First-principles data

VH2BO5 (No. 1)
functional: r²SCAN
M_tot per f.u.: 0.00 μB

RbNbO3 (No. 217)
functional: r2SCAN+rVV10
net moment per formula unit: 0.00 μB

Am2AsP (No. 123)
functional: r²SCAN
remark: another spin order may be lower
net magnetic moment: 12.01 μB per formula unit

NiMnN (P4/mmm)
functional: r²SCAN
total magnetic moment: 0.00 μB/formula unit

MnAsTe4 (No. 10)
functional: r2SCAN+rVV10
net moment per formula unit: 2.66 μB

CaPtBi (F-43m)
functional: r2SCAN+rVV10
total magnetic moment: 0.00 μB per formula unit

CrPd (Pnma)
functional: r²SCAN
total spin moment: 0.00 μB/formula unit

Hg3BeS4 (No. 13)
functional: r2SCAN+rVV10
net moment: 0.00 μB/formula unit

Cs2Rh3Hg3Pb4 (No. 191)
functional: r²SCAN
magnetic moment: 0.00 μB/formula unit

Er3Fe2C3 (No. 62)
functional: r²SCAN
remark: 4f moments left out
total magnetic moment: 0.00 μB/formula unit

BaMnO2 (No. 63)
functional: r2SCAN+rVV10
magnetic moment per formula unit: 0.00 μB

FeSb2O6 (No. 149)
functional: PBEsol
remark: another spin order may be lower
M_tot per f.u.: 4.22 μB

BaPt2B2 (No. 139)
functional: r²SCAN
magnetic moment per formula unit: 0.00 μB

AgCo3CrSe5 (No. 156)
functional: r²SCAN
total magnetic moment per formula unit: 0.00 μB

Li2SrGeO4 (No. 121)
functional: r²SCAN
total spin moment: 0.00 μB per formula unit

Mn2V3O8 (No. 148)
functional: r2SCAN+U
magnetic moment per formula unit: 0.00 μB